Computed values

At the r²SCAN level, Nb2In4Al (P4/mbm) shows a volume of the conventional unit cell of 291.2 Å³, a number of formula units Z of 2 and a volume per atom of 20.80 Å³.

At the AM05 level, TaNiAs (P63/mmc) shows a unit cell volume of 85.13 Å³ and a number of formula units Z of 2.

At the PET-MAD-S 1.6 (machine-learned potential) level, YB2C2 (I4/mcm) shows a conventional cell volume (20 atoms) of 208.9 Å³.

According to r²SCAN, Y3MnAl3Ge2 (P-62m) (remark: doubtful) has a unit cell volume of 177.5 Å³ and a number of atoms in the cell of 9.

According to PBE, PrNi2Hg (Pnma) has a conventional cell volume of 313.1 Å³ and a number of atoms in the cell of 16.

At the r²SCAN level, Sc4AlN3 (P63/mmc) shows a unit-cell volume (Z = 2) of 220.0 Å³.

According to r2SCAN+rVV10, Rb2Hg3S4 (Ibam) has a cell volume V of 981.4 Å³, a number of atoms in the cell of 36 and a volume per atom of 27.26 Å³.

According to r²SCAN, Cs2ZrF4Br2 (P4/mmm) has a unit cell volume (Z = 1) of 234.4 Å³ and a volume per atom of 26.04 Å³.

At the GFN1-xTB (tight binding) level, SiSn (P3m1) shows a unit cell volume (8 atoms) of 217.8 Å³ and a volume per atom of 27.23 Å³.

At the CHGNet 0.3.0+D3(BJ) (machine-learned potential) level, Mo2SeTe3 (P3m1) shows a unit cell volume of 138.9 Å³ and a number of formula units Z of 1.

According to PET-MAD-S 1.6 (machine-learned potential), spinel cadmium aluminate has a unit cell volume of 588.1 Å³ and a number of atoms in the cell of 56.

According to r2SCAN+rVV10, Cs2IBr (Pmma) has a conventional cell volume (8 atoms) of 342.5 Å³.

At the r²SCAN level, SrMgZn2In2 (P-3m1) shows a cell volume V of 142.1 Å³, a number of atoms in the cell of 6 and a volume per atom of 23.69 Å³.

According to PET-OMat-S (machine-learned potential), Ni5CuGa4 (P4/mmm) has a unit-cell volume of 121.3 Å³, a number of atoms in the cell of 10 and a volume per atom of 12.13 Å³.

According to r2SCAN+rVV10, NaTl2PaSe4 (P2/m) has a volume of the unit cell of 230.0 Å³, a number of formula units Z of 1 and a volume per atom of 28.75 Å³.

At the LAK level, LaYGa2 (Amm2) shows a unit cell volume (8 atoms) of 218.5 Å³.

According to PBEsol, barium calcium tantalate (P63/mmc) has a cell volume (Z = 2) of 460.8 Å³.

According to r²SCAN, Ca2SrTi3O9 (Amm2) has a volume of the conventional unit cell (Z = 2) of 350.7 Å³.

At the r²SCAN level, ScTi2Pt3 (P2/m) shows a unit cell volume (Z = 2) of 193.7 Å³ and a volume per atom of 16.14 Å³.

According to r2SCAN+rVV10, Rb3PrSm2Te6 (C2/m) has a cell volume (24 atoms) of 922.3 Å³ and a volume per atom of 38.43 Å³.

At the revPBE level, monoclinic TaNi3 shows a unit-cell volume (Z = 4) of 201.3 Å³.

According to r2SCAN+rVV10, NaLaSnTe3 (Imm2) has a cell volume V of 402.7 Å³, a number of atoms in the cell of 12 and a volume per atom of 33.56 Å³.

At the PET-MAD-S 1.6 (machine-learned potential) level, CsRb3P2Cl10 (Pmm2) shows a unit-cell volume of 496.7 Å³, a number of formula units Z of 1 and a volume per atom of 31.05 Å³.

At the MACE-MPA-0 (machine-learned potential) level, SrCaTi2O6 (Cmcm) shows a cell volume V of 474.9 Å³, a number of atoms in the cell of 40 and a volume per atom of 11.87 Å³.